{"formula": "IrCd2", "sg": "Fm-3m, No. 225", "xc": "DFT (PBEsol)", "bulk modulus B_0 [GPa]": 109}
{"formula": "YGaO3", "sg": "C2/c", "xc": "r2SCAN meta-GGA", "bulk modulus B_0 [GPa]": 124}
{"formula": "Rh2NiPtGe2", "sg": "P-4m2, No. 115", "xc": "PET-OMat-S (machine-learned potential)", "bulk modulus B_0 [GPa]": 171}
{"formula": "Cr3Si", "sg": "Pm-3n", "xc": "optB86b-vdW", "bulk modulus B_0 [GPa]": 256}